Computed values

theta-copper dialuminide was studied in r2SCAN meta-GGA, where its nearest neighbours (Cu–Cu) equals 2.40 Å and its nearest neighbours (Cu–Al) equals 2.56 Å.
orthorhombic Sc2Ir3Al (No. 65) was studied in r2SCAN meta-GGA, where its elastic constant (C11) equals 331 GPa, its elastic constant (C12) equals 124 GPa, its elastic constant (C13) equals 144 GPa, its elastic constant (C22) equals 343 GPa, its elastic constant (C23) equals 140 GPa and its elastic constant (C33) equals 309 GPa.